Calculations on MgMnSiO5 (P-1) with r2SCAN+U yield a modulus of elasticity in shear of 83.9 GPa, a modulus of elasticity of 207 GPa, a Poisson's ratio (μ) of 0.23, a crystallographic density D_x of 3.94 g cm⁻³, a K of 105 GPa and a universal elastic anisotropy (A_U) of 2.0.
Calculations on electrons in intermetallic PrCuSn (P6_3/mmc) with r2SCAN + spin-orbit coupling (remark: The undoped crystal's own electrons and holes change the coefficient by 10 μV/K or more up to 10²¹ per cm³ at 300 K, up to 10²¹ at 600 K and up to 10²¹ at 900 K, and the second set's often at heavier doping and lower temperature too. Those values hang on the overlap, and on giving electrons and holes the same relaxation time. r2SCAN can close a real gap. In the DFT code and without spin-orbit coupling, HSE06 gives these bands no gap) yield a thermopower at 900 K for a doping level of 1e+18 cm⁻³ of -21 μV K⁻¹, a thermopower at 900 K for a doping level of 1e+19 cm⁻³ of -21 μV K⁻¹, a thermopower at 900 K for a doping level of 1e+20 cm⁻³ of -22 μV K⁻¹ and a thermopower at 900 K for a doping level of 1e+21 cm⁻³ of -28 μV K⁻¹.